[DFT (r2SCAN)] Tb₃FeGaS₇ (terbium iron gallium sulfide) (P6₃): rms displacement along one axis at 0 K (Tb) = 0.037 Å, rms displacement along one axis at 0 K (Fe) = 0.051 Å, rms displacement along one axis at 0 K (Ga) = 0.042 Å, rms displacement along one axis at 0 K (S) = 0.051 Å
[DFT (r2SCAN)] ZrSiS (P4/nmm): rms displacement along one axis at 0 K (Zr) = 0.033 Å, rms displacement along one axis at 0 K (Si) = 0.046 Å, rms displacement along one axis at 0 K (S) = 0.045 Å
[DFT (r2SCAN)] calcite-type ScBO₃ (R3̄c): rms displacement along one axis at 0 K (Sc) = 0.041 Å, rms displacement along one axis at 0 K (B) = 0.051 Å, rms displacement along one axis at 0 K (O) = 0.054 Å
[DFT (r2SCAN)] Cu₂As₂O₇ (C2/c): rms displacement along one axis at 0 K (Cu) = 0.044 Å, rms displacement along one axis at 0 K (As) = 0.036 Å, rms displacement along one axis at 0 K (O) = 0.064 Å
[r2SCAN+rVV10] CuZn(OH)₃Cl (P2₁/m): rms displacement along one axis at 0 K (Cu) = 0.045 Å, rms displacement along one axis at 0 K (Zn) = 0.047 Å, rms displacement along one axis at 0 K (O) = 0.059 Å, rms displacement along one axis at 0 K (H) = 0.138 Å, rms displacement along one axis at 0 K (Cl) = 0.062 Å
[DFT (r2SCAN)] Nb₂GaC MAX phase: rms displacement along one axis at 0 K (Nb) = 0.031 Å, rms displacement along one axis at 0 K (Ga) = 0.045 Å, rms displacement along one axis at 0 K (C) = 0.051 Å
[r2SCAN+U] cubic CsMnF3 (Pm-3m): rms displacement along one axis at 0 K (Cs) = 0.041 Å, rms displacement along one axis at 0 K (Mn) = 0.044 Å, rms displacement along one axis at 0 K (F) = 0.067 Å
[DFT (r2SCAN)] CoPd₂Te₂ (cobalt palladium telluride) (Ibam): rms displacement along one axis at 0 K (Co) = 0.040 Å, rms displacement along one axis at 0 K (Pd) = 0.042 Å, rms displacement along one axis at 0 K (Te) = 0.035 Å
[DFT (r2SCAN)] Mn₃Al₂Si₃ (manganese aluminum silicide) (P1̄): rms displacement along one axis at 0 K (Mn) = 0.038 Å, rms displacement along one axis at 0 K (Al) = 0.054 Å, rms displacement along one axis at 0 K (Si) = 0.049 Å
[r2SCAN+rVV10] Cs₃GaSe₃ (cesium gallium selenide) (P2₁/c): rms displacement along one axis at 0 K (Cs) = 0.052 Å, rms displacement along one axis at 0 K (Ga) = 0.046 Å, rms displacement along one axis at 0 K (Se) = 0.052 Å
[DFT (r2SCAN)] YAcO₂Se (P4mm): rms displacement along one axis at 0 K (Y) = 0.036 Å, rms displacement along one axis at 0 K (Ac) = 0.030 Å, rms displacement along one axis at 0 K (O) = 0.057 Å, rms displacement along one axis at 0 K (Se) = 0.044 Å
[r2SCAN+rVV10] Ba₆Te₂Se₃S (C2/m): rms displacement along one axis at 0 K (Ba) = 0.041 Å, rms displacement along one axis at 0 K (Te) = 0.041 Å, rms displacement along one axis at 0 K (Se) = 0.047 Å, rms displacement along one axis at 0 K (S) = 0.061 Å
[DFT (r2SCAN)] ZnMnScS4 (Imma): rms displacement along one axis at 0 K (Zn) = 0.047 Å, rms displacement along one axis at 0 K (Mn) = 0.046 Å, rms displacement along one axis at 0 K (Sc) = 0.049 Å, rms displacement along one axis at 0 K (S) = 0.053 Å
[r2SCAN+rVV10] Cd2SnSiAs4 (I-42m): rms displacement along one axis at 0 K (Cd) = 0.046 Å, rms displacement along one axis at 0 K (Sn) = 0.040 Å, rms displacement along one axis at 0 K (Si) = 0.050 Å, rms displacement along one axis at 0 K (As) = 0.043 Å
[DFT (r2SCAN)] MgS (magnesium sulfide) (R3m): rms displacement along one axis at 0 K (Mg) = 0.060 Å, rms displacement along one axis at 0 K (S) = 0.054 Å
[DFT (r2SCAN)] Li2(BF4)F (I41/amd): rms displacement along one axis at 0 K (Li) = 0.090 Å, rms displacement along one axis at 0 K (B) = 0.056 Å, rms displacement along one axis at 0 K (F) = 0.070 Å